## PtAl(100) (P2_13) on a Ga2O3(10-11) (R-3c) substrate
r2SCAN+rVV10 results
remark: this method failed a lab check: work of separation
W_sep: 1.97 J m⁻²

## C3H10Cu2N14 (P-1, #2)
r2SCAN+rVV10 results
formation energy relative to the convex hull: 357 meV per atom
cohesion energy: 4.04 eV per atom
crystallographic density D_x: 2.12 g/cm^3